Within isotropic Eliashberg theory in r2SCAN, C54 TiSi2 (Fddd) (spin-orbit: if heavy) is found to have a T_c (iso. Eliashberg, r2SCAN, incl. any SOC correction) of 0.0 K.
Within isotropic Eliashberg theory in r2SCAN, Sc3ZrN3 (C2/m) (spin-orbit: if heavy) is found to have a T_c (iso. Eliashberg, r2SCAN, incl. any SOC correction) of 0.8 K.
Cs2Ag3 (P-3m1) (spin-orbit: if heavy) was studied in isotropic Eliashberg theory in r2SCAN, where its T_c (iso. Eliashberg, r2SCAN, incl. any SOC correction) equals 0.4 K.
Within isotropic Eliashberg theory in r2SCAN, Sc5CN4 (I4/m) is found to have a T_c (iso. Eliashberg, r2SCAN, incl. any SOC correction) of 0.0 K.
Within Eliashberg theory (on r2SCAN's linear response, with PBEsol's spin-orbit correction), Th3PaC4 (Fmm2) (spin-orbit: if heavy) is found to have a T_c (iso. Eliashberg, r2SCAN, incl. any SOC correction) of 3.5 K, an anisotropic Eliashberg T_c (r2SCAN, with any spin-orbit correction) of 3.4 K, an electron-phonon coupling parameter λ_el-ph of 0.56, a logarithmic average phonon frequency ω_log of 29.6 meV, a r2SCAN electronic specific heat coefficient γ, including any spin-orbit correction of 13.11 mJ/(mol K²) and a r2SCAN London penetration depth λ_L in the clean limit, including any SOC correction of 90 nm.
Within isotropic Eliashberg theory in r2SCAN, Sc4S3 (Cmmm) is found to have a T_c (iso. Eliashberg, r2SCAN, incl. any SOC correction) of 0.1 K.